DFT results

Compound  Symmetry  Case  Functional  Remark  Result  experiment
SrAu5Ga2  Immm  -  r2SCAN meta-GGA  -  energy above hull (E_hull) 30 meV per atom; crystal binding energy relative to isolated atoms 3.50 eV per atom; total DOS at the Fermi energy 0.36 per eV per atom; unrenormalized Sommerfeld coefficient γ_0 6.72 mJ/(mol K²); mass density 12.33 g/cc; E_form (SOC) -0.428 eV per atom  -
cubic ordered Mg0.75Hg0.25S  P-43m  -  DFT (PBEsol)  -  lowest zone-center optical phonon frequency (negative if imaginary) 53.88 cm-1; orientationally averaged electronic relative permittivity ε_r,∞ 5.133; average linear CTE at room temperature 3.803 ppm/°C; overall Grueneisen parameter (T = 300 K) 0.419; constant-pressure heat capacity (Cp) at room temperature 44.68 J/(mol K); entropy at 298.15 K 60.42 J/(mol K)  -
tetragonal Au3PdLa2As4  P-4m2  -  r2SCAN meta-GGA  -  energy above hull (E_hull) 125 meV per atom; crystal binding energy relative to isolated atoms 4.08 eV per atom; total DOS at the Fermi energy 0.30 per eV per atom; unrenormalized Sommerfeld coefficient γ_0 7.1 mJ/(mol K²); mass density 9.93 g/cc; E_form (SOC) -0.724 eV per atom  -
a-Ge24As39Se37 (at.%)  -  -  r²SCAN+rVV10  a learned potential made the glass  vibrational entropy at room temperature 4.67 k_B per atom; zero-point energy 28.3 meV per atom  -
tetragonal Sn4Pd4Ba  I4/m  -  r2SCAN meta-GGA  -  energy above hull (E_hull) 49 meV per atom; crystal binding energy relative to isolated atoms 4.09 eV per atom; total DOS at the Fermi energy 0.23 per eV per atom; unrenormalized Sommerfeld coefficient γ_0 4.95 mJ/(mol K²); mass density 7.94 g/cc; E_form (SOC) -0.587 eV per atom  -
tetragonal ordered Ba0.5Sr0.5Au  P4/mmm  -  r2SCAN meta-GGA  -  energy above hull (E_hull) 44 meV per atom; crystal binding energy relative to isolated atoms 3.43 eV per atom; total DOS at the Fermi energy 0.67 per eV per atom; unrenormalized Sommerfeld coefficient γ_0 3.14 mJ/(mol K²); mass density 8.68 g/cc; E_form (SOC) -0.750 eV per atom  -
tetragonal RhSrGe2Si  I4mm  -  r2SCAN meta-GGA  -  energy above hull (E_hull) 88 meV per atom; crystal binding energy relative to isolated atoms 4.53 eV per atom; total DOS at the Fermi energy 0.34 per eV per atom; unrenormalized Sommerfeld coefficient γ_0 4.00 mJ/(mol K²); mass density 6.22 g/cc  -
triclinic ordered CaZr0.5Ti0.5GeO5  P-1  -  r2SCAN meta-GGA  -  lattice vibrational entropy at 50 K 8.0 J/(mol K); lattice vibrational entropy at 100 K 35.2 J/(mol K); lattice vibrational entropy at 200 K 97.6 J/(mol K); lattice vibrational entropy at 298 K 152.0 J/(mol K); lattice vibrational entropy at 600 K 269.6 J/(mol K); lattice vibrational entropy at 1000 K 366.4 J/(mol K)  -
Mg2Ru2Sn  P4/mbm  -  PBEsol+DMFT  -  Sommerfeld coefficient 11.655 mJ/(mol K²)  -
orthorhombic FeMn5  Cmmm  -  PBEsol+DMFT  -  Sommerfeld coefficient 43.608 mJ/(mol K²)  -
hexagonal MnZr3Sc3As2  P-62m  -  r2SCAN meta-GGA  -  energy above hull (E_hull) 74 meV per atom; crystal binding energy relative to isolated atoms 4.94 eV per atom; total DOS at the Fermi energy 0.62 per eV per atom; unrenormalized Sommerfeld coefficient γ_0 13.14 mJ/(mol K²); mass density 5.73 g/cc  -
NiZnAs  F-43m  -  PBEsol+DMFT  -  Sommerfeld coefficient 3.168 mJ/(mol K²)  -
a-ZnO-SnO2 (molar ratio 79:21)  -  -  r²SCAN+rVV10  a learned potential made the glass  vibrational entropy at room temperature 2.73 k_B per atom; zero-point energy 60.2 meV per atom  -
monoclinic CuNi4Sb  C2/m  -  r2SCAN meta-GGA  -  energy above hull (E_hull) 81 meV per atom; crystal binding energy relative to isolated atoms 4.18 eV per atom; total DOS at the Fermi energy 0.63 per eV per atom; unrenormalized Sommerfeld coefficient γ_0 8.88 mJ/(mol K²); mass density 9.65 g/cc; E_form (SOC) -0.002 eV per atom  -
chalcopyrite GaCuSe2  -  -  r2SCAN meta-GGA  -  average linear CTE at room temperature 8.975 ppm/°C; overall Grueneisen parameter (T = 300 K) 1.050; constant-pressure heat capacity (Cp) at room temperature 95.28 J/(mol K); entropy at 298.15 K 144.40 J/(mol K)  linear thermal expansion coefficient 5 10⁻⁶/K (chalcopyrite, along c)
tetragonal Mg4YBa3  P4/mmm  -  r2SCAN meta-GGA  -  energy above hull (E_hull) 42 meV per atom; crystal binding energy relative to isolated atoms 2.17 eV per atom; total DOS at the Fermi energy 0.70 per eV per atom; unrenormalized Sommerfeld coefficient γ_0 13.28 mJ/(mol K²); mass density 3.30 g/cc  -
trigonal In2VZr3C2  P3m1  -  r2SCAN meta-GGA  -  energy above hull (E_hull) 56 meV per atom; crystal binding energy relative to isolated atoms 5.90 eV per atom; total DOS at the Fermi energy 0.36 per eV per atom; unrenormalized Sommerfeld coefficient γ_0 6.72 mJ/(mol K²); mass density 6.96 g/cc  -
K2NaAs2  C2/c  -  r²SCAN+rVV10  -  energy above hull (E_hull) 79 meV per atom; crystal binding energy relative to isolated atoms 2.32 eV per atom; total DOS at the Fermi energy 0.38 per eV per atom; unrenormalized Sommerfeld coefficient γ_0 4.50 mJ/(mol K²); mass density 2.72 g/cc  -
hexagonal MoHf2B6  P6/mmm  -  r2SCAN meta-GGA  -  energy above hull (E_hull) 71 meV per atom; crystal binding energy relative to isolated atoms 6.96 eV per atom; total DOS at the Fermi energy 0.28 per eV per atom; unrenormalized Sommerfeld coefficient γ_0 5.94 mJ/(mol K²); mass density 10.06 g/cc; E_form (SOC) -0.792 eV per atom  -
trigonal Mo2WS2Te4  P3m1  -  PBEsol+DMFT  -  Sommerfeld coefficient 1.584 mJ/(mol K²)  -
rhombohedral Al2MgS4  R-3m  -  r²SCAN+rVV10  -  constant-volume heat capacity at 50 K 22.4 J/(mol K); constant-volume heat capacity at 100 K 67.9 J/(mol K); constant-volume heat capacity at 200 K 125.3 J/(mol K); constant-volume heat capacity at 298 K 148.4 J/(mol K); constant-volume heat capacity at 600 K 167.3 J/(mol K); constant-volume heat capacity at 1000 K 172.2 J/(mol K)  -
tetragonal IrFeTi4  P4/mmm  -  r2SCAN meta-GGA  -  energy above hull (E_hull) 63 meV per atom; crystal binding energy relative to isolated atoms 5.51 eV per atom; total DOS at the Fermi energy 0.70 per eV per atom; unrenormalized Sommerfeld coefficient γ_0 9.96 mJ/(mol K²); mass density 8.26 g/cc; E_form (SOC) -0.421 eV per atom  -
tetragonal RhTa  P4/mmm  -  PBEsol+DMFT  -  Sommerfeld coefficient 3.582 mJ/(mol K²)  -
tetragonal Sn2AuNiBa  P4/nmm  -  r2SCAN meta-GGA  -  energy above hull (E_hull) 70 meV per atom; crystal binding energy relative to isolated atoms 3.83 eV per atom; total DOS at the Fermi energy 0.52 per eV per atom; unrenormalized Sommerfeld coefficient γ_0 6.10 mJ/(mol K²); mass density 8.77 g/cc; E_form (SOC) -0.509 eV per atom  -
triclinic PdNi7Ge8  P-1  -  r²SCAN, harmonic  -  entropy of lattice vibrations at 298 K at the r2SCAN level 501 J/(mol K); ω_max(Γ) (r2SCAN, no LO-TO splitting) 278 cm-1; largest imaginary phonon frequency (r2SCAN, given as negative, 0 if none) 0 cm-1; softest optical mode frequency at the Γ point (r2SCAN, negative for an unstable mode) 83 cm-1; mean phonon wavenumber at the r²SCAN level 178 cm-1; vibrational zero-point energy at the r²SCAN level 33.1 meV per atom  -
Ag3In2GaO6  C2/m  -  DFT (PBEsol)  -  average linear CTE at room temperature 7.043 ppm/°C; overall Grueneisen parameter (T = 300 K) 1.086; constant-pressure heat capacity (Cp) at room temperature 247.0 J/(mol K); entropy at 298.15 K 303.0 J/(mol K)  -
tetragonal RuCa2LiO6  I4/m  -0.8% uniaxial strain along [110]  PBEsol+DMFT  -  Sommerfeld coefficient 21.86 mJ/(mol K²)  -
MnCr4Al  F-43m  on the lattice of WCr4Al  PBEsol+DMFT  -  Sommerfeld coefficient 59.238 mJ/(mol K²)  -
Y2RhZn  P4/mmm  -  r2SCAN meta-GGA  -  energy above hull (E_hull) 20 meV per atom; crystal binding energy relative to isolated atoms 4.42 eV per atom; total DOS at the Fermi energy 0.60 per eV per atom; unrenormalized Sommerfeld coefficient γ_0 5.68 mJ/(mol K²); mass density 6.75 g/cc  -
hexagonal Al3RuTa2  P63/mmc  -  PBEsol+DMFT  -  Sommerfeld coefficient 11.064 mJ/(mol K²)  -
monoclinic Sn2VTi2S10  C2/m  -  PBEsol+DMFT  -  Sommerfeld coefficient 46.09 mJ/(mol K²)  -
monoclinic Al2Ag4Mg3  C2/m  -  r2SCAN meta-GGA  -  energy above hull (E_hull) 32 meV per atom; crystal binding energy relative to isolated atoms 2.78 eV per atom; total DOS at the Fermi energy 0.22 per eV per atom; unrenormalized Sommerfeld coefficient γ_0 4.68 mJ/(mol K²); mass density 5.76 g/cc  -